DFT results

Task: estimate the r²SCAN+rVV10 with HSE06 band edges result for a La4Ti3O12 (10-14) (R-3)/BaO2 (001) (I4/mmm) heterostructure.
Answer: valence band offset (film relative to the substrate) -0.462 eV and conduction band offset (film relative to the substrate) 0.176 eV

Task: estimate the r²SCAN+rVV10 with HSE06 band edges result for a Cu2HgSiSe4 (110) (Pmn21)/V2O5 (001) (P21/m) heterostructure.
Answer: valence band offset (film relative to the substrate) 2.01 eV and conduction band offset (film relative to the substrate) 0.22 eV

Task: estimate the r²SCAN+rVV10 with HSE06 band edges result for a Dy2O3 (110) (Ia-3)/LaYO3 (100) (Pnma) heterostructure (remark: 4f levels left out).
Answer: valence band offset (film relative to the substrate) 0.13 eV and conduction band offset (film relative to the substrate) -0.74 eV

Task: estimate the r²SCAN+rVV10 with HSE06 band edges result for P4mm PbTiO3(100) on P21/c As2Se3(010).
Answer: valence band offset (film relative to the substrate) 0.13 eV and conduction band offset (film relative to the substrate) 1.02 eV

Q: What does r²SCAN+rVV10 with HSE06 band edges give for I-42d AgGaS2(101) on Pm-3m BaSnO3(100)?
A: The valence band offset (film relative to the substrate) is 1.61 eV and the conduction band offset (film relative to the substrate) is 1.30 eV.

Task: estimate the r²SCAN+rVV10 with HSE06 band edges result for a BaO (100) (Fm-3m)/Hg3S2Cl2 (100) (I213) heterostructure.
Answer: valence band offset (film relative to the substrate) 0.74 eV and conduction band offset (film relative to the substrate) 0.89 eV

Task: estimate the r²SCAN+rVV10 with HSE06 band edges result for a MgB9N (0001) (R-3m)/AlN (11-20) (P63mc) heterostructure.
Answer: valence band offset (film relative to the substrate) 1.94 eV and conduction band offset (film relative to the substrate) -1.35 eV

Task: estimate the r²SCAN+rVV10 with HSE06 band edges result for a SrHfO3 (010) (Pnma)/AgLaOS (001) (P4/nmm) heterostructure.
Answer: valence band offset (film relative to the substrate) -1.51 eV and conduction band offset (film relative to the substrate) 1.84 eV

Q: What does r²SCAN+rVV10 with HSE06 band edges give for an InP (110) (F-43m)/ZnSnAs2 (110) (I-42d) heterostructure?
A: The valence band offset (film relative to the substrate) is -0.516 eV and the conduction band offset (film relative to the substrate) is 0.222 eV.

Task: estimate the r²SCAN+rVV10 with HSE06 band edges result for a Mg2NF (001) (I41/amd)/Ge (110) (Fd-3m) heterostructure, fit 3.
Answer: valence band offset (film relative to the substrate) -2.04 eV and conduction band offset (film relative to the substrate) 0.963 eV

Task: estimate the r²SCAN+rVV10 with HSE06 band edges result for a PbSe (100) (Fm-3m)/AlGaAs2 (100) (P-4m2) [zincblende (110)] heterostructure.
Answer: valence band offset (film relative to the substrate) 0.233 eV and conduction band offset (film relative to the substrate) -1.21 eV

Task: estimate the r²SCAN+rVV10 with HSE06 band edges result for F-43m Li2AgSb(110) on F-43m ZnSe(110).
Answer: valence band offset (film relative to the substrate) 1.96 eV and conduction band offset (film relative to the substrate) 0.28 eV

Task: estimate the r²SCAN+rVV10 with HSE06 band edges result for a HfO2 (001) (P42/nmc)/Ag2BaSnS4 (001) (I222) heterostructure.
Answer: valence band offset (film relative to the substrate) -3.43 eV and conduction band offset (film relative to the substrate) 1.55 eV

Q: What does r²SCAN+rVV10 with HSE06 band edges give for Pnma Sr2Ge(010) on R-3m KNdTe2(0001) (remark: 4f levels left out)?
A: The valence band offset (film relative to the substrate) is 1.33 eV and the conduction band offset (film relative to the substrate) is 0.52 eV.

Task: estimate the r²SCAN+rVV10 with HSE06 band edges result for I-42d CuBS2(101) on Pnma GdGaO3(100) (remark: 4f levels left out).
Answer: valence band offset (film relative to the substrate) 2.74 eV and conduction band offset (film relative to the substrate) -0.34 eV

Q: What does r²SCAN+rVV10 with HSE06 band edges give for a Nd2O2Se (01-11) (P-3m1)/Sb2S3 (101) (Pnma) heterostructure, fit 2 (remark: 4f levels left out)?
A: The valence band offset (film relative to the substrate) is 0.510 eV and the conduction band offset (film relative to the substrate) is 1.71 eV.

Task: estimate the r²SCAN+rVV10 with HSE06 band edges result for a HfO2 (110) (Fm-3m)/CuAlTe2 (110) (I-42d) heterostructure.
Answer: valence band offset (film relative to the substrate) -3.33 eV and conduction band offset (film relative to the substrate) -0.01 eV

Task: estimate the r²SCAN+rVV10 with HSE06 band edges result for an AgAlS2 (103) (I-42d)/GeS (001) (Pnma) heterostructure.
Answer: valence band offset (film relative to the substrate) -1.55 eV and conduction band offset (film relative to the substrate) -0.05 eV

Task: estimate the r²SCAN+rVV10 with HSE06 band edges result for an AlN (11-20) (P63mc)/Sr2Sn (100) (Pnma) heterostructure.
Answer: valence band offset (film relative to the substrate) -3.33 eV and conduction band offset (film relative to the substrate) 1.78 eV

Q: What does r²SCAN+rVV10 with HSE06 band edges give for Fm-3m KI(110) on Fm-3m Cs2PtCl6(110), fit 2?
A: The valence band offset (film relative to the substrate) is 1.97 eV and the conduction band offset (film relative to the substrate) is 3.52 eV.

Task: estimate the r²SCAN+rVV10 with dielectric-dependent hybrid r²SCAN band edges result for I-42d AgAlS2(110) on I-42d AgGaS2(110), fit 2 (remark: not checked against measurements).
Answer: valence band offset (film relative to the substrate) -0.41 eV and conduction band offset (film relative to the substrate) 0.74 eV

Q: What does r²SCAN+rVV10 with HSE06 band edges give for a CaGa2As2 (10-14) (R-3m)/SrTiO3 (100) (Pm-3m) heterostructure?
A: The valence band offset (film relative to the substrate) is 4.04 eV and the conduction band offset (film relative to the substrate) is 1.11 eV.

Task: estimate the r²SCAN+rVV10 with HSE06 band edges result for a CdS (110) (F-43m)/CdSiAs2 (101) (I-42d) heterostructure.
Answer: valence band offset (film relative to the substrate) -1.16 eV and conduction band offset (film relative to the substrate) -0.501 eV

Task: estimate the r²SCAN+rVV10 with HSE06 band edges result for a HfO2 (001) (P42/nmc)/BaSe3 (001) (P-421m) heterostructure.
Answer: valence band offset (film relative to the substrate) -2.26 eV and conduction band offset (film relative to the substrate) 2.18 eV

Task: estimate the r²SCAN+rVV10 with HSE06 band edges result for Pnma NdScO3(100) on P-4m2 AlGaAs2(112) [zincblende (110)] (remark: 4f levels left out).
Answer: valence band offset (film relative to the substrate) -2.96 eV and conduction band offset (film relative to the substrate) 1.41 eV

Task: estimate the r²SCAN+rVV10 with HSE06 band edges result for a KMgF3 (100) (Pm-3m)/YOF (01-12) (R-3m) heterostructure, fit 2.
Answer: valence band offset (film relative to the substrate) -1.95 eV and conduction band offset (film relative to the substrate) 1.19 eV

Task: estimate the r²SCAN+rVV10 with HSE06 band edges result for Pnma BiF3(101) on R3m InSe(0001).
Answer: valence band offset (film relative to the substrate) -3.49 eV

Task: estimate the r²SCAN+rVV10 with HSE06 band edges result for I-42m Zr3GeO8(001) on P2/c InNbO4(010).
Answer: valence band offset (film relative to the substrate) 0.0590 eV and conduction band offset (film relative to the substrate) 0.905 eV

Q: What does r²SCAN+rVV10 with HSE06 band edges give for Fddd Ag2SO4(001) on R-3m YOF(0001)?
A: The valence band offset (film relative to the substrate) is 0.77 eV and the conduction band offset (film relative to the substrate) is -2.72 eV.

Task: estimate the r²SCAN+rVV10 with HSE06 band edges result for a BaTiO3 (11-20) (R3m)/GaN (110) (F-43m) heterostructure.
Answer: valence band offset (film relative to the substrate) -2.01 eV and conduction band offset (film relative to the substrate) -1.35 eV

Task: estimate the r²SCAN+rVV10 with HSE06 band edges result for a HfSiO4 (110) (I41/amd)/BaSe (100) (Fm-3m) heterostructure.
Answer: valence band offset (film relative to the substrate) -3.09 eV and conduction band offset (film relative to the substrate) 1.53 eV

Q: What does r²SCAN+rVV10 with HSE06 band edges give for a BP (110) (F-43m)/LaInO3 (100) (Pnma) heterostructure?
A: The valence band offset (film relative to the substrate) is 1.92 eV and the conduction band offset (film relative to the substrate) is -0.477 eV.